Calculated properties

When Al6PAs2Sb3 (space group P1, no. 1) (constrained to the Ga6PAs2Sb3 lattice) is calculated with DFT (LDA), the computed minimum direct energy gap is 0.601 eV.
We ran r²SCAN+rVV10 on P-3m1 MgCl2(0001) on Fm-3m Li2Te(110), fit 3 and found that its interfacial work of separation is 0.131 J/m^2, its shortest interfacial contact distance is 3.34 Å and its interface dipole is -0.227 eV.
We ran DFT (r2SCAN) on MnAl2B (space group Pmmm) and found that its modulus of elasticity in shear is 79 GPa and its Young's modulus (Y) is 189 GPa.
We ran DFT (r2SCAN) on Pt6CuAl5 (space group Immm) and found that its hyperbolic bandwidth is 0.00 eV and its average interband ε₂ between 800 and 2500 nm is 37.
When a H interstitial in BaZnSnS4 (space group Fdd2, no. 43) is calculated with r²SCAN+rVV10 with HSE06 band edges, the (+1/-1) charge transition level above the VBM is 2.14 eV and the (+1/-1) charge transition level below the CBM is 1.28 eV.
When tin dichloride difluoride (space group P-1, no. 2) is calculated with r²SCAN+rVV10, the mean atoms-in-molecules (AIM) charge on Sn is 2.48 e, the mean atoms-in-molecules (AIM) charge on Cl is -0.50 e and the mean atoms-in-molecules (AIM) charge on F is -0.74 e.
When La2SiN3 (space group Cmce, no. 64) is calculated with DFT (r2SCAN), the N(EF) is 0.31 per eV per atom.
When the (10-10) hexagonal delafossite silver ferrite surface (outermost layer AgO2, subsurface 2 Fe) is calculated with r²SCAN+U, the surface energy σ is 0.82 J/m^2.
We ran DFT (r2SCAN) on the (101) chalcopyrite CuBSe2 surface (space group I-42d, no. 122) (outermost layer Se, subsurface B, from the bulk band edges) and found that its surface IP is 5.18 eV.
When MnCo (space group Pmma) (at 8 GPa) is calculated with PET-OMAD-S (machine-learned potential), the lowest Γ-point phonon frequency excluding acoustic modes (imaginary reported as negative) is 173.6 cm^-1.
We ran r²SCAN+rVV10 shifted to the HSE06 gap on CaC8O4F4·4H2O (space group P21/m, no. 11) and found that its RI at 589 nm (almost normal to the bc plane) is 1.54, its index of refraction at 589 nm for light polarized 4° from the c-axis is 1.78 and its refractive index nb at 589 nm is 1.81.
When Cs2Sr2NpO6 (space group C2/m, no. 12) is calculated with r²SCAN+U, the saturation magnetization is 0.050 T.
We ran DFT (LDA) on Ag2CuRu (space group I-4m2) and found that its net magnetization is 0.27 Bohr magnetons per atom.
We ran hybrid DFT (HSE06) on interstitial O next to Ta incorporated on the Zr sublattice in m-zirconia (remark: Ta_Zr–O_i(+1) is lower with its parts further apart) and found that its net spin moment at charge +1 is 0 μB.
We ran SevenNet-0 (machine-learned potential) on the (010) LaSeO3F surface (space group P21/m, no. 11) (11.1-Å-thick slab) (remark: doubtful: the cells may differ in a second way, such as a distortion that only some of them made, so their differences needn't come from the stated change) and found that its surface energy σ is 0.35 J/m^2.
We ran DFT (r2SCAN) on a neutral Al vacancy in BaAlGe (space group P-6m2, no. 187) (aluminum chemical potential at its upper limit) and found that its ΔEf is 0.83 eV.
We ran DFT (r2SCAN) on LaPtP (space group P-6m2, no. 187) and found that its (ρλ)_max (worst transport axis) is 33.8 ×10⁻¹⁶ Ω m².
We ran DFT (r2SCAN) on La8PtCu2 (space group C2/m, no. 12) and found that its average volume per atom is 30.0 Å3/atom.
We ran hybrid DFT (HSE06) on Sm on Mg's site in olivine-type Mg2SiS4 (space group Pnma) (site 4c at 0.23 0.25 0.49) (remark: further charges may be stable; 4f levels left out) and found that its (+1/-1) charge transition level above the VBM is 3.30 eV and its (+1/-1) charge transition level below the CBM is 0.73 eV.
We ran DFT (r2SCAN) on Ca2Pd4Sn3As (space group P-4m2) and found that its plasma energy ħω_p is 4.68 eV, its rms band velocity at the Fermi level is 6.31 ×10⁵ m/s, its λ × ρ0 is 14.9 ×10⁻¹⁶ Ω m², its smallest principal plasma frequency is 2.85 eV, its largest intraband plasma frequency is 5.37 eV and its resistivity × MFP along the best axis is 11.2 ×10⁻¹⁶ Ω m².
When Ba2ZnP2 (space group Ibam, no. 72) is calculated with r²SCAN+rVV10, the modulus of elasticity in shear is 22.8 GPa, the Young's modulus (Y) is 58.9 GPa, the Poisson's ratio is 0.29, the crystal density is 4.73 g/cc, the B is 46.6 GPa and the universal anisotropy index A^U is 0.48.
We ran r²SCAN with HSE06 band edges on an O vacancy in okayamalite (Ca2SiB2O7) (on the 8f position with (x, y, z) = (0.08, 0.18, 0.81)) (remark: further charges may be stable) and found that its FWHM at 300 K of the luminescence from hole capture by a centre of charge -1 is 0.92 eV.
We ran DFT (r2SCAN) on La2Pt8Si (space group Amm2, no. 38) and found that its C_abs/V of a small sphere in water (400–700 nm) is 15 μm²/μm³ and its C_abs/V of a small sphere in water (700–1350 nm) is 3.9 μm²/μm³.
We ran DFT (r2SCAN) on Cd8S6TeSe (space group Pm, no. 6) (constrained to the Hg8S6TeSe lattice) (remark: without LO-TO splitting) and found that its maximum zone-center phonon frequency (no LO-TO splitting) is 276 cm^-1.
We ran DFT (r2SCAN) on Zr6RhBi2 (space group P-62m) and found that its average volume per atom is 22.6 Å3/atom.
We ran DFT (r2SCAN) on YHfN2 (space group R-3m, no. 166) and found that its (ρλ)_max (worst transport axis) is 12.9 ×10⁻¹⁶ Ω m².
We ran DFT (r2SCAN) on Sr2CuAu4Si3 (space group P-4m2, no. 115) and found that its mean atoms-in-molecules (AIM) basin volume for Sr is 17.8 Å3, its mean atoms-in-molecules (AIM) basin volume for Cu is 14.3 Å3, its mean atoms-in-molecules (AIM) basin volume for Au is 24.8 Å3 and its mean atoms-in-molecules (AIM) basin volume for Si is 16.4 Å3.
We ran DFT (r2SCAN) on Mg6RhIr2 (space group P-3m1) and found that its perceptual lightness L* is 81, its a* is -4, its CIELAB b* is 12 and its CIE 1976 a,b chroma is 13.
We ran r²SCAN+D3(BJ) on 1T-niobium diselenide (remark: without LO-TO splitting) and found that its maximum zone-center phonon frequency (no LO-TO splitting) is 311 cm^-1.
When C7H8CuIN2O2 (space group P-1) is calculated with r²SCAN+rVV10, the energy above the convex hull is 199 meV/atom, the cohesive energy per atom is 4.72 eV atom⁻¹, the crystal density is 2.55 g/cc and the formation energy per atom including spin-orbit coupling is -0.267 eV atom⁻¹.
When Cd3BeO4 (space group Pmn21, no. 31) is calculated with DFT (r2SCAN), the rms vibrational amplitude of Cd in the a direction at 298 K is 0.104 Å, the RMS atomic displacement (Cd, b axis, 298 K) is 0.101 Å, the rms displacement of Cd along c at 298 K is 0.110 Å, the rms vibrational amplitude of Be in the a direction at 298 K is 0.090 Å, the RMS atomic displacement (Be, b axis, 298 K) is 0.088 Å and the rms displacement of Be along c at 298 K is 0.090 Å.
When SrLa2MgRh (space group P4/mmm, no. 123) is calculated with DFT (r2SCAN), the incompressibility is 40 GPa.